{"compound": "RbGa4O(OH)3F8", "space_group": "No. 1", "system": "(0 0 1) surface plane", "method": "r²SCAN", "surface energy per unit area [J/m^2]": 0.46}
{"compound": "AlI2Cl5", "space_group": "No. 31", "system": "(1 1 1) surface plane", "method": "r2SCAN+rVV10", "surface energy per unit area [J/m^2]": 0.05}
{"compound": "Ti2TaC2N", "space_group": "No. 194", "system": "(10-11) surface plane", "method": "r²SCAN", "surface energy per unit area [J/m^2]": 2.59}
{"compound": "La3MnGaS7", "space_group": "No. 173", "system": "(11-20) surface plane, La termination above LaS2", "method": "r²SCAN", "surface energy per unit area [J/m^2]": 0.78}